1. ordered Ca2Mg0.5Cd0.5PAs in Cm, +0.5% biaxial strain parallel to (001): HSE06 longest P–X distance (X = first-shell neighbor) 2.960 Å, strain perpendicular to the (001) plane -0.438 %